DFT results

Ba2Sc2O5 (Ima2)
functional: HSE06
theoretical band-gap energy: 4.2 eV

Ba2AgZn3Ga4 (P-4m2)
functional: r²SCAN
absorption cross section per unit volume of a small sphere in water from 400 to 700 nm: 19 μm²/μm³
absorption cross section per unit volume of a small sphere in water from 700 to 1350 nm: 5.6 μm²/μm³

ZrNbSi (I4/mmm)
functional: r²SCAN
elastic tensor component C11: 201 GPa
elastic tensor component C12: 176 GPa
elastic tensor component C13: 81.9 GPa
elastic tensor component C33: 326 GPa
elastic tensor component C44: 88.4 GPa
elastic tensor component C66: 140 GPa

BaCu₂(TeO₃)₂Cl₂ (P2₁)
functional: HSE06
theoretical smallest valence-to-conduction band separation at the same k-point: 3.38 eV
theoretical electronic band gap Eg with SOC included: 3.37 eV